Calculated properties

Crystal, Symmetry, Case, Theory, Remark, Result
Ru5Al4Sn, P4/mmm, -, r²SCAN, -, unscreened plasma energy of free electrons 6.81 eV; least unscreened plasma energy over polarisations 6.29 eV; lowest plasmon 22.39 eV; sunlight absorbed by an opaque piece 38 %; daylight through a 10 nm film 45 %; width of hyperbolic range 0.00 eV
C22H26Cl2N6Pd, P-1, -, r²SCAN+rVV10 shifted to the HSE06 gap, -, refractive index at long wavelengths 1.80; electronic permittivity 3.23; refractive index at 589 nm 1.85; birefringence at long wavelengths 0.304; birefringence at 589 nm 0.352; Abbe number 23
LaBiIn2O6, "Pmn21, #31", +1% biaxial strain in the (010) plane, r²SCAN, -, onset of strong absorption (10 per μm) 3.789 eV; reflectance at 589 nm 16.36 %; refractive index at 589 nm 2.358; extinction coefficient at 589 nm 0.000; refractive index at 193 nm 2.208; extinction coefficient at 193 nm 1.357
Ti2Zn5Al, "Pbam, #55", -, r²SCAN, -, formation energy -0.29 eV per atom
CsTl2CaCl5, "Immm, #71", -, r²SCAN+rVV10, -, field gradient Vzz (Cs) 3.80 ×10²¹ V/m²; field gradient's asymmetry (Cs) 0.61; quadrupole coupling size (Cs) 0.315 MHz; highest NQR line (Cs) 0.065 MHz; field gradient Vzz (Tl) -7.91 ×10²¹ V/m²; field gradient's asymmetry (Tl) 0.61
half-Heusler HfRuSb (100), -, "outermost layer a half-occupied layer of Ru, subsurface HfSb", r²SCAN, -, surface energy 1.52 J/m²
Ta2Se contact on AlN (10-10), -, -, r²SCAN, -, interface energy 2.86 J/m²
AuCu3-type LaBi3, -, -, r²SCAN+rVV10, -, unscreened plasma energy of free electrons 6.63 eV; lowest plasmon 13.44 eV; plasmonic quality −ε1/ε2 at 633 nm 0.65; sunlight absorbed by an opaque piece 30 %; daylight through a 10 nm film 19 %; mean interband ε2 from 800 to 2500 nm 36
Pd2PtAg, "Cmmm, #65", -, rev-vdW-DF2, -, volume 15.5 Å³ per atom
Zn6SeO5, "P31m, #157", -, r²SCAN, -, formation energy -1.43 eV per atom
LaAu4In5, C2/m, -, r²SCAN, -, interband ε2 (0.5 eV) 93; interband ε2 (0.75 eV) 65; interband ε2 (1 eV) 41; interband ε2 (1.25 eV) 30; interband ε2 (1.5 eV) 23; interband ε2 (2 eV) 19
YAg4In, "F-43m, #216", -, r²SCAN, -, field gradient Vzz (Y) 0.00 ×10²¹ V/m²; field gradient Vzz (Ag) -9.74 ×10²¹ V/m²; field gradient's asymmetry (Ag) 0.00; field gradient Vzz (In) 0.00 ×10²¹ V/m²
Ca2Ga2Se2S3, "P-3m1, #164", at 600 K, r²SCAN+rVV10, -, frequency below which heat is carried (50%) 63 cm-1; frequency below which heat is carried (90%) 122 cm-1
V2MnNiIr2Al2, P-4m2, -, r²SCAN, -, reflectance (450 nm) 49 %; reflectance (550 nm) 50 %; reflectance (633 nm) 50 %; reflectance (650 nm) 51 %
Ba2Y2Ge4O13, "C2/c, #15", -, r²SCAN, -, electron effective mass 0.45 electron masses
Ba3HfZr2O9, P-3m1, +3.38% shear strain between [0001] and [11-20], r²SCAN, without LO-TO splitting, highest zone-center phonon 794 cm⁻¹